Simulation summary

## monoclinic ScOF (P21/c)
r²SCAN results
unit cell volume: 137.2 Å³
number of atoms in the cell: 12

## rhombohedral SrBi₂Se₄ (R-3m)
vdW-DF-cx results
unit cell volume (hexagonal axes, 21 atoms): 607.5 Å³

## rhombohedral Zn₂TiSnO₆ (R3)
rigid-ion Morse (force field) results
unit cell volume (hexagonal axes): 323.4 Å³
number of formula units Z: 3
volume per atom: 10.78 Å³

## tetragonal LiMnBi (P4/nmm)
r2SCAN+rVV10 results
unit cell volume: 130.8 Å³
number of formula units Z: 2

## trigonal Ga₃As₂Sb (P3m1)
PBE+D3(BJ) results
unit cell volume: 149.1 Å³
number of formula units Z: 1
volume per atom: 24.84 Å³

## orthorhombic W₂MoSi₆ (Immm)
GGA-PBE results
unit cell volume: 245.7 Å³
number of formula units Z: 2

## rhombohedral YCuS₂ (R-3m)
HSE results
unit cell volume (hexagonal axes): 306.5 Å³
number of atoms in the cell: 12
volume per atom: 25.55 Å³

## hexagonal CrIr₂Zn (P6₃/mmc)
r²SCAN results
unit cell volume (8 atoms): 109.6 Å³

## hexagonal MnAu₅ (P-62m)
r2SCAN+rVV10 results
unit cell volume: 101.7 Å³
number of formula units Z: 1

## orthorhombic CTe₂ (carbon ditelluride) (Pnma)
HSE06+D3 results
unit cell volume (12 atoms): 457.5 Å³
volume per atom: 38.12 Å³

## YScInN3 (P2/m)
GGA-PBEsol results
unit cell volume (12 atoms): 152.5 Å³
volume per atom: 12.71 Å³

## trigonal Ba₆NiZn (P-31c)
r²SCAN results
unit cell volume: 837.1 Å³
number of formula units Z: 2
volume per atom: 52.32 Å³